Simulation summary

formula	symmetry	theory	volume of the conventional unit cell (22 atoms) [Å³]
orthorhombic Tm3Pt4Al4	Immm	PBE	414.3